Simulation summary

compound; space group; method; remark; result
Hf3Pd2Al3; P-62m; HSE12s; -; "unit cell volume 146.6 Å³; number of atoms in the cell 8; volume per atom 18.32 Å³"
InGa2Al2Sb2As3; Cm, monoclinic; DFT (LDA); -; "unit-cell volume 509.4 Å³; number of formula units Z 2"
TiNiSi; P-62m, hexagonal; MACE-MPA-0 (machine-learned potential); doubtful: it relaxed to a cell whose proportions differ from the given one's by over 8%; conventional cell volume (Z = 3) 118.6 Å³
silver tetracyanoborate (AgBC4N4); P-43m, cubic; DFT-r2SCAN; -; "unit cell volume 189.5 Å³; number of atoms in the cell 10"
PbZn2STe2; Imm2, orthorhombic; DFT-r2SCAN; -; conventional cell volume (Z = 2) 365.9 Å³
In2AlPSb2; I-4m2, tetragonal; DFT-HSE06; -; unit-cell volume (Z = 2) 357.8 Å³
Fe2Sn; R-3m, rhombohedral; DFT-r2SCAN; -; unit-cell volume (hexagonal axes, Z = 18) 838.1 Å³
NbMo4; Fmmm, orthorhombic; r2SCAN+SOC; -; volume of the conventional unit cell (Z = 4) 321.6 Å³
MgWF6; Fm-3m; rSCAN; -; "volume of the conventional unit cell 483.4 Å³; number of atoms in the cell 32"
HfPtNiSi2; I-4m2, tetragonal; r2SCAN+rVV10; -; unit cell volume (10 atoms) 145.0 Å³
V3AsTe3; P63/m, hexagonal; DFT-r2SCAN; -; "unit cell volume 340.5 Å³; number of formula units Z 2; volume per atom 24.32 Å³"
LaZnCu4; F-43m, cubic; DFT-HSE06; -; "unit cell volume 389.9 Å³; number of formula units Z 4"
YInS3; Pnma, orthorhombic; DFT (LDA); -; "cell volume V 416.0 Å³; number of atoms in the cell 20"
Mn3Fe3Ge2; P-6m2; DFT-r2SCAN; -; "cell volume 104.2 Å³; number of atoms in the cell 8; volume per atom 13.02 Å³"
iodine chloride (ICl); P21/c, monoclinic; optB88-vdW; -; unit-cell volume (16 atoms) 540.8 Å³
SrMgPd; Pnma, orthorhombic; DFT-PBEsol; -; "unit cell volume 289.4 Å³; number of formula units Z 4"
Ge3Pb6C; R3m, rhombohedral; DFT-r2SCAN; -; "cell volume V (hexagonal axes) 936.8 Å³; number of atoms in the cell 30"
rock-salt calcium monotelluride; Fm-3m, cubic; DFT (LDA); -; "unit cell volume 240.2 Å³; number of atoms in the cell 8"
TaMo2; I4/mmm, tetragonal; DFT-r2SCAN; -; conventional cell volume (6 atoms) 97.92 Å³
Ba2HfSe4; P21/m, monoclinic; DFT-PBEsol; -; "unit-cell volume 447.8 Å³; number of formula units Z 2"
GeTeO4; Cmmm; MACE-MPA-0+D3(BJ) (machine-learned potential); -; "volume of the unit cell 144.5 Å³; number of formula units Z 2"
zinc-blende GaAs; F-43m; MACE-MPA-0+D3(BJ) (machine-learned potential); -; "unit cell volume 182.7 Å³; number of atoms in the cell 8"
W2Ni; I4/mmm, tetragonal; RPBE; -; "cell volume (Z = 2) 88.19 Å³; volume per atom 14.70 Å³"
Mn6Ge11O28; P-1, triclinic; r2SCAN+U+rVV10; -; "volume of the conventional unit cell 483.8 Å³; number of formula units Z 1"
Cs4AgAu3O4; Fmm2, orthorhombic; PBE+D3(BJ); -; "unit cell volume 1289 Å³; number of atoms in the cell 48"
LiCuO2; P3m1, trigonal; MACE-MPA-0 (machine-learned potential); -; volume of the unit cell (4 atoms) 39.47 Å³
RbGeTe2; I4/mcm, tetragonal; DFT-PBEsol; -; "cell volume V 526.6 Å³; number of atoms in the cell 16; volume per atom 32.91 Å³"
rhombohedral elemental antimony; R-3m, rhombohedral; PET-OMAD-S (machine-learned potential); -; unit cell volume (hexagonal axes, 6 atoms) 178.6 Å³
ZnBe3Se4; I-42m; r2SCAN+rVV10; -; "cell volume V 293.9 Å³; number of atoms in the cell 16"
FeSN; Pmn21, orthorhombic; DFT-HSE06; -; "cell volume 62.36 Å³; number of atoms in the cell 6; volume per atom 10.39 Å³"
dititanium nitride (Ti2N); P-31m, trigonal; DFT-r2SCAN; -; "unit-cell volume 109.5 Å³; number of atoms in the cell 9"
MgBeZn4S6; P3m1; PBEsol+U; -; "volume of the unit cell 219.8 Å³; number of atoms in the cell 12; volume per atom 18.32 Å³"